Computed values

Crystal; Space group; Method; Energy of formation [eV/atom]; observed
UO2; Fm-3m; revTPSS; -3.21; formation enthalpy -1085 kJ/mol (uraninite, 298.15 K, combustion calorimetry)